Li(110) on Sr-ended SrZrO3(101) (orthorhombic perovskite structure) was studied in r2SCAN+rVV10, where its interface spacing equals 2.59 Å.
The (010) face of Cd3Zn2TeSe4 [Imm2, orthorhombic] (Se-terminated, with Zn beneath, from the bulk band edges) was studied in r2SCAN+rVV10, where its conduction band minimum below the vacuum level equals 4.67 eV.
Mg2Zn3Al [R-3m, rhombohedral] was studied in r2SCAN, where its electric field gradient (EFG) Vzz at magnesium nuclei equals 0.12 ×10²¹ V/m², its asymmetry parameter of the electric field gradient at Mg equals 0.00, its magnitude of e²qQ/h at the Mg site equals 0.586 MHz, its maximum magnesium nuclear quadrupole resonance (NQR) frequency equals 0.176 MHz, its electric field gradient (EFG) Vzz at zinc nuclei equals -0.93 ×10²¹ V/m² and its asymmetry parameter of the electric field gradient at Zn equals 0.30.
Within r2SCAN, SrLaPt2As2 [P-3m1, trigonal] is found to have a near-Fermi-level density of states (DOS, window half-width ≈ 0.2 eV) of 0.235 states/eV per atom, a ħω_p (directional average) of 3.645 eV, an unscreened plasma energy in the basal plane of 4.447 eV, a Drude ħω_p (c-axis component) of 0.545 eV, a product of resistivity and electron mean free path, averaged over directions of 28.39 10⁻¹⁶ Ω m² and an in-plane ρλ product of 19.06 10⁻¹⁶ Ω m².